Computed values

Compound  Space group  Theory  Magnetic ions' share of the states at the poorer edge of that gap [%]
Mo₂O₂BrCl₅  #4  PBEsol+DMFT at 600 K  65